First-principles data

## trigonal SnSiP₂ [No. 156]
PET-OMat-S (machine-learned potential) results
conventional cell volume: 112.4 Å³
number of formula units Z: 1
volume per atom: 28.10 Å³

## tetragonal Cu₄HfO₄ [No. 123]
r²SCAN results
conventional cell volume: 107.6 Å³
number of atoms in the cell: 9